Computed values

MgCd<sub>2</sub>Hg<sub>2</sub>Te<sub>5</sub> [R3m, #160] by PET-MAD-S 1.6 (machine-learned potential) → cell volume (hexagonal axes) 1051 Å³, number of formula units Z 3
PbZrO<sub>3</sub> [P2<sub>1</sub>/m, #11] by PBEsol → unit cell volume (Z = 2) 136.9 Å³
Rb2ZnCoF6 [Fm-3m] by r2SCAN+U → cell volume (40 atoms) 558.0 Å³
Na4Li2VO5 [Cmcm] by PBE+U → volume of the unit cell (Z = 4) 591.4 Å³